Calculated properties

Gd2PdPt3Sn2 (P3m1)
functional: HSE06 hybrid DFT
computed bandgap energy: 0.00 eV